crystal; symmetry; method; states at the Fermi level per eV per atom of its element (La 5d); states at the Fermi level per eV per atom of its element (La 4f); states at the Fermi level per eV per atom of its element (Ti 3d); states at the Fermi level per eV per atom of its element (Pd 4d); states at the Fermi level per eV per atom of its element (As 4s); states at the Fermi level per eV per atom of its element (As 4p)
La2TiPd3As4; P-4m2; r2SCAN meta-GGA; 0.42; 0.093; 1.40; 0.21; 0.037; 0.21